Crystal	Symmetry	System	Theory	Remark	Result
tetragonal Zr5TaGe4	P4/m, #83	-	DFT-r2SCAN	-	real part of the dielectric constant at a wavelength of 633 nm 5.5; optical dielectric constant (imaginary part, 633 nm) 17
tetragonal PtSO4 (platinum(II) sulfate)	P42/m, #84	holes in the valence band	r²SCAN with spin–orbit coupling	-	Seebeck coefficient at 600 K and a carrier concentration of 1e+18 cm⁻³ 809 uV/K; Seebeck coefficient at 600 K and a carrier concentration of 1e+19 cm⁻³ 611 uV/K; Seebeck coefficient at 600 K and a carrier concentration of 1e+20 cm⁻³ 413 uV/K; Seebeck coefficient at 600 K and a carrier concentration of 1e+21 cm⁻³ 220 uV/K
K2Hf3OF12	R-3m	at 600 K	DFT-r2SCAN	-	lattice contribution to the thermal conductivity along a within one grain of size 100 nm 1.2 W/(m K); b-axis lattice thermal conductivity of a single 100 nm grain 1.2 W/(m K); lattice contribution to the thermal conductivity along c within one grain of size 100 nm 0.63 W/(m K)
rhombohedral HfLi3CuZn	R3m, #160	-	N12	-	DOS within ~0.2 eV of EF 0.263 states/eV per atom
cubic MgPd3H	Pm-3m, #221	-	DFT-r2SCAN	-	density of states at the Fermi level 0.65 per eV per atom
triclinic C8H14F2O5	P-1, #2	-	r²SCAN+rVV10	-	band gap pressure coefficient 67.7 meV/GPa; calculated band gap volume deformation potential -0.80 eV; calculated volume deformation potential of the minimum direct band gap -0.99 eV; bulk modulus −V(∂P/∂V) 11.9 GPa
Gd2TiO5	P21/c	-	DFT-r2SCAN	-	shear modulus μ 37.1 GPa; Young's modulus of elasticity 100 GPa; Poisson ratio (ν) 0.35; ρ 6.39 g/cm³; bulk modulus −V(∂P/∂V) 105 GPa; universal anisotropy index A^U 4.9
NiSn3(PO4)4	Pm	-	r²SCAN+U and HSE06	has imaginary modes	clamped-ion dielectric permittivity ε(∞) 3.19; RI 1.78; Δn 0.045; reflectance in the transparent region below the gap 0.079; electronic contribution to the polarizability 30.3 Å³ per formula unit; highest polar LO phonon frequency 1280 1/cm
tetragonal ordered Rb2Se0.5S0.5	P4/mmm, #123	-	rev-vdW-DF2	-	cell volume per atom 41 Å³/atom
tetragonal LuMo5	P4/mmm, #123	under uniaxial strain of +0.5% in the [100] direction	PET-OMAD-S (machine-learned potential)	-	lowest zone-centre optic mode frequency (negative when imaginary) 75.14 1/cm
cubic Cs2RbAuF6	Fm-3m, #225	-	DFT-r2SCAN	-	electric field gradient Vzz at Cs 0.00 ×10²¹ V/m²; electric field gradient Vzz at Rb 0.018 ×10²¹ V/m²; asymmetry parameter of the electric field gradient at Rb 0.00; modulus of the rubidium nuclear quadrupole coupling e²Qq/h 0.059 MHz; highest-frequency Rb NQR line 0.030 MHz; electric field gradient Vzz at Au 0.00 ×10²¹ V/m²
orthorhombic U2Os2Zn	Immm, #71	-	DFT-r2SCAN	-	electric field gradient Vzz at Zn 10.4 ×10²¹ V/m²; asymmetry parameter of the electric field gradient at Zn 0.46; modulus of the zinc nuclear quadrupole coupling e²Qq/h 30.6 MHz; highest-frequency Zn NQR line 8.83 MHz